Compound & Symmetry & Functional & Result \\
\hline
ClFIU & R3m, No. 160 & r2SCAN+rVV10 & effective mass of conduction electrons within the a–b plane 1.5 mₑ; m$_e$*[001] 7.5 mₑ \\
Bi$_2$NpTe$_6$Tl$_3$ & C2/m, No. 12 & r2SCAN+rVV10 & electron mass 12° off the [10$\bar{1}$] direction 0.11 mₑ; electron effective mass m$_e$* along the b direction 0.46 mₑ; electron mass 16° off the [101] direction 0.64 mₑ \\
K$_2$MnPo$_2$ & Ibam, No. 72 & r2SCAN+rVV10 & effective electron mass in the a direction 0.29 mₑ; m$_e$*[001] 0.31 mₑ; electron effective mass m$_e$* along the b direction 0.31 mₑ \\
Ba4BiPO & I4mm & r2SCAN+rVV10 & effective mass of conduction electrons within the a–b plane 0.21 mₑ; m$_e$*[001] 1.1 mₑ \\
Cl$_4$FeTl$_2$ & P2$_1$, No. 4 & r2SCAN+U+rVV10 & m$_e$* (6° from c*) 30 mₑ \\
Ca$_2$In$_6$O$_{12}$Ra & P$\bar{6}$, No. 174 & r2SCAN & effective mass of conduction electrons within the a–b plane 0.27 mₑ; m$_e$*[001] 0.25 mₑ \\
Ag$_2$Ba$_2$Se$_2$Te & C2/m, No. 12 & r2SCAN+rVV10 & conduction-band effective mass along the bc-plane normal 0.23 mₑ; electron effective mass m$_e$* along the b direction 0.25 mₑ; m$_e$*[001] 0.37 mₑ \\
C$_{10}$H$_{16}$CuIN$_4$S$_2$ & C2/c, No. 15 & r2SCAN+rVV10 & electron effective mass m$_e$* along the b direction 1.2 mₑ; electron eff. mass (9° off the (100) normal) 10 mₑ; effective mass of electrons at an angle of 9° to the crystallographic c axis 43 mₑ \\
Tl3PmAc2S6 & C2/m & r2SCAN+rVV10 & electron effective mass m$_e$* at 2° from a 0.74 mₑ; electron effective mass m$_e$* along the b direction 1.2 mₑ; m$_e$* (2° from c*) 2.1 mₑ \\
C$_{26}$H$_{34}$N$_4$O$_{10}$ & P$\bar{1}$, No. 2 & r2SCAN+rVV10 & effective mass of electrons at an angle of 4° to the crystallographic c axis 10 mₑ; electron eff. mass (5° off the (100) normal) 16 mₑ \\
IInO$_6$Pb & P312, No. 149 & r2SCAN & effective mass of conduction electrons within the a–b plane 0.55 mₑ; m$_e$*[001] 0.53 mₑ \\
Ba$_3$CaGe$_2$ & Ibam, No. 72 & r2SCAN & effective electron mass in the a direction 0.15 mₑ; m$_e$*[001] 0.15 mₑ; electron effective mass m$_e$* along the b direction 1.1 mₑ \\
K2Sr3Mn2(P2O7)3 & P21 & r2SCAN+U & effective mass of electrons at an angle of 11° to the crystallographic c axis 0.57 mₑ; electron effective mass perpendicular to that direction 0.56 mₑ \\
CoO$_6$PtTa & P4$_2$nm, No. 102 & r2SCAN+U & effective mass of conduction electrons within the a–b plane 0.60 mₑ; m$_e$*[001] 1.5 mₑ \\
tetragonal CoSrNa$_2$O$_4$ & I-4 & r2SCAN+U & effective mass of conduction electrons within the a–b plane 30 mₑ; m$_e$*[001] 26 mₑ \\
NdO$_6$Rb$_3$Tm$_2$ & C2/m, No. 12 & r2SCAN & electron eff. mass (18° off the (100) normal) 0.60 mₑ; electron effective mass m$_e$* along the b direction 0.61 mₑ; effective mass of electrons at an angle of 18° to the crystallographic c axis 0.67 mₑ \\
BNa$_3$P$_2$ & P2$_1$/c, No. 14 & r2SCAN & electron effective mass m$_e$* along the b direction 0.72 mₑ; electron eff. mass (9° off the (100) normal) 1.4 mₑ; effective mass of electrons at an angle of 9° to the crystallographic c axis 2.4 mₑ \\
BaSrYNbO6 & P222 & r2SCAN & electron effective mass m$_e$* along the b direction 0.62 mₑ; effective electron mass in the a direction 0.63 mₑ; m$_e$*[001] 4.5 mₑ \\
BaMg$_2$S$_3$ & Immm, No. 71 & r2SCAN & effective electron mass in the a direction 0.35 mₑ; m$_e$*[001] 0.51 mₑ; electron effective mass m$_e$* along the b direction 0.63 mₑ \\
Br$_6$Cl$_2$MnPb$_3$ & C2/m, No. 12 & r2SCAN+U+rVV10 & conduction-band effective mass along the [101] axis 0.37 mₑ; electron effective mass m$_e$* along the b direction 0.55 mₑ; effective mass of electrons at an angle of 22° to the crystallographic c axis 1.4 mₑ \\
CoCs$_2$I$_4$ & Pnma, No. 62 & r2SCAN+U+rVV10 & effective electron mass in the a direction 19 mₑ \\
MnY2F8 & C2/m & r2SCAN+U & electron effective mass m$_e$* along the b direction 1.1 mₑ; m$_e$* (18° from c*) 1.2 mₑ; electron effective mass m$_e$* at 18° from a 1.4 mₑ \\
O$_{24}$P$_6$Sb$_3$V & P1, No. 1 & r2SCAN+U & m$_e$* (2° from c*) 0.69 mₑ; electron mass 5° off the [1$\bar{1}$0] direction 0.80 mₑ; electron mass 5° off the [110] direction 0.84 mₑ \\
AgCr$_2$K$_3$O$_8$ & P$\bar{3}$m1, No. 164 & r2SCAN & effective mass of conduction electrons within the a–b plane 5.5 mₑ; m$_e$*[001] 45 mₑ \\
tetragonal Eu$_2$KRbAs$_2$ & P4mm & r2SCAN+rVV10 & effective mass of conduction electrons within the a–b plane 0.89 mₑ; m$_e$*[001] 0.66 mₑ \\
Hg7P6Br4 & P21/c & r2SCAN & m$_e$*[001] 0.21 mₑ; electron effective mass m$_e$* along the b direction 1.3 mₑ; conduction-band effective mass along the bc-plane normal 2.5 mₑ \\
Ca$_3$Mn$_2$O$_8$ & R$\bar{3}$m, No. 166 & r2SCAN+U & effective mass of conduction electrons within the a–b plane 2.3 mₑ; m$_e$*[001] 18 mₑ \\
Cu$_2$In$_2$O$_5$ & Pna2$_1$, No. 33 & r2SCAN & m$_e$*[001] 0.28 mₑ; electron effective mass m$_e$* along the b direction 0.35 mₑ; effective electron mass in the a direction 0.39 mₑ \\
Cs3Mn2H9 & P63/mmc & r2SCAN & effective mass of conduction electrons within the a–b plane 8.9 mₑ; m$_e$*[001] 2.1 mₑ \\
As$_2$CdK$_2$Yb & P$\bar{4}$m2, No. 115 & r2SCAN+rVV10 & effective mass of conduction electrons within the a–b plane 0.53 mₑ; m$_e$*[001] 0.62 mₑ \\
Cl$_4$H$_2$RbTl & I422, No. 97 & r2SCAN+rVV10 & effective mass of conduction electrons within the a–b plane 0.65 mₑ; m$_e$*[001] 0.59 mₑ \\
Na3La2NdTe6 & C2/m & r2SCAN+rVV10 & m$_e$* (5° from c*) 0.55 mₑ; electron effective mass perpendicular to that direction 0.47 mₑ \\